Calculated properties

| formula | symmetry | case | functional | result | observed |
|---|---|---|---|---|---|
| Rb3YbV2O8 | #164 | - | r2SCAN meta-GGA | E_hull 0.0 meV atom⁻¹; E_coh per atom 5.31 eV atom⁻¹; calculated density 4.54 g/cm^3; formation energy with SOC -2.725 eV atom⁻¹ | - |
| SrRh2Se4 | #166 | - | r2SCAN meta-GGA | calculated direct gap Eg^dir 0.94 eV | - |
| TiIr5P | #123 | - | DFT (PBEsol) | atomic volume 14.2 Å³/atom | - |
| Ga2PSb | C2/m | - | DFT (PBEsol) | lowest optical phonon frequency at Γ (imaginary shown as negative) 69.57 cm^-1 | - |
| BaCaGaGeN | P21/m | - | r2SCAN meta-GGA | interband imaginary permittivity ε″ at 0.5 eV 0.08; interband imaginary permittivity ε″ at 0.75 eV 3.0; interband imaginary permittivity ε″ at 1 eV 5.9; interband imaginary permittivity ε″ at 1.25 eV 8.0; interband imaginary permittivity ε″ at 1.5 eV 9.8; interband imaginary permittivity ε″ at 2 eV 8.6 | - |
| ScSbSe3 | #11 | 2D slab, 2 layers | PET-OMAD-S+D3(BJ) (machine-learned potential) | cleavage energy 0.56 J m⁻² | - |
| WTe2 | C2/m | - | r2SCAN+rVV10 | shear modulus of elasticity 23.0 GPa; modulus of elasticity in tension 58.4 GPa; negative ratio of transverse to axial strain 0.27; calculated density 9.21 g/cm^3; bulk modulus of elasticity 30.1 GPa; universal anisotropic index 8.1 | WTe2 (Pmn21): Young's modulus 149.1 GPa (monolayer); WTe2 (orthorhombic, Pmn21): density 9.49 g/cm³ |
| Zn2Sn2As3N | #5 | at 600 K | r2SCAN meta-GGA | ω at 50% κph accumulation 41 cm^-1; ω at 90% κph accumulation 94 cm^-1 | - |
| L12 MnNi3 | Pm-3m | +2% uniaxial strain along [001] | DFT (PBEsol) | lowest optical phonon frequency at Γ (imaginary shown as negative) 213.8 cm^-1 | - |
| GaNbI8 | #63 | - | r2SCAN+U | calculated density 4.47 g/cm^3; energy relative to competing phases -4 meV atom⁻¹ | - |
| LiBaNpTe3 | #63 | - | r2SCAN+rVV10 | E_hull 0.0 meV atom⁻¹; E_coh per atom 4.30 eV atom⁻¹; calculated density 6.35 g/cm^3; formation energy with SOC -1.553 eV atom⁻¹ | - |
| RhRuF6 | #148 | at 300 K | r2SCAN meta-GGA | ω at 50% κph accumulation 78 cm^-1; ω at 90% κph accumulation 161 cm^-1 | - |